DFT results

- AuLuPF (space group R3m, no. 160): DFT-PBE volume of the conventional unit cell (hexagonal axes) 205.8 Å³, number of atoms in the cell 12